At the the RPA on the spins' coupling (on r2SCAN+U's orbitals) level, CdNi2TeO6 in R3 shows a RPA ferromagnetic stabilization energy of -29 meV per magnetic atom.